Simulation summary

Sn2LiSeS3 (space group R-3m, No. 166) by r²SCAN → formation energy relative to the convex hull 48 meV per atom, atomisation energy per atom 3.46 eV atom⁻¹, DOS at the Fermi level 0.35 per eV per atom, unrenormalized Sommerfeld coefficient γ0 5.81 mJ/(mol K²), mass density 4.26 g/cm3, energy of formation including the spin-orbit interaction -0.666 eV atom⁻¹
L12 AlNi3 by PBEsol+DMFT → Sommerfeld coefficient γ 19.476 mJ/(mol K²); vs experimental value: Sommerfeld coefficient = 26 mJ/(mol K²) (Cu3Au type)
Co3IrPt8 (space group C2/m) by PBEsol+DMFT → Sommerfeld coefficient γ 145.2 mJ/(mol K²)
BaAl3Ge (space group I4mm) by r²SCAN → formation energy relative to the convex hull 62 meV per atom, atomisation energy per atom 3.66 eV atom⁻¹, DOS at the Fermi level 0.42 per eV per atom, unrenormalized Sommerfeld coefficient γ0 4.95 mJ/(mol K²), mass density 4.19 g/cm3
Ir4VNb3 (space group P2/m, No. 10) by r²SCAN → formation energy relative to the convex hull 40 meV per atom, atomisation energy per atom 7.12 eV atom⁻¹, DOS at the Fermi level 0.71 per eV per atom, unrenormalized Sommerfeld coefficient γ0 13.36 mJ/(mol K²), mass density 14.82 g/cm3, energy of formation including the spin-orbit interaction -0.557 eV atom⁻¹
Si0.88Al0.12O0.5N0.96 glass by r2SCAN+rVV10 (remark: a learned potential made the glass) → S_vib at T = 300 K 1.31 k_B per atom, zero point energy EZP 108 meV per atom
Ta3SnTe6 (space group P63/mcm, No. 193) by r2SCAN+rVV10 → formation energy relative to the convex hull 73 meV per atom, atomisation energy per atom 4.67 eV atom⁻¹, DOS at the Fermi level 0.38 per eV per atom, unrenormalized Sommerfeld coefficient γ0 9.0 mJ/(mol K²), mass density 8.25 g/cm3, energy of formation including the spin-orbit interaction -0.315 eV atom⁻¹
V6O7F5 (space group C2, No. 5) by r2SCAN+U → formation energy relative to the convex hull 29 meV per atom, DOS at the Fermi level 0.21 per eV per atom, unrenormalized Sommerfeld coefficient γ0 9.0 mJ/(mol K²), mass density 4.40 g/cm3
Cr4SnGeC2 (space group P-6m2) by r²SCAN → formation energy relative to the convex hull 22 meV per atom, atomisation energy per atom 4.54 eV atom⁻¹, DOS at the Fermi level 0.49 per eV per atom, unrenormalized Sommerfeld coefficient γ0 9.20 mJ/(mol K²), mass density 6.85 g/cm3, energy of formation including the spin-orbit interaction -0.004 eV atom⁻¹
amorphous Si84Ti16 oxide by r2SCAN+rVV10 (remark: a learned potential made the glass) → S_vib at T = 300 K 1.79 k_B per atom, zero point energy EZP 100 meV per atom
MgSiO3 (space group C2/m, No. 12) by r2SCAN, harmonic, at constant volume → harmonic heat capacity CV at 298 K (r2SCAN) 80.5 J/(mol K); vs experimental value: MgSiO3 (orthoenstatite, Pbca): heat capacity = 82.2 J/(mol K) (298 K, from fit to calorimetric data, calorimetry)
Co4HfGe3 (space group I4/mmm, No. 139) by PBEsol+DMFT → Sommerfeld coefficient γ 43.080 mJ/(mol K²)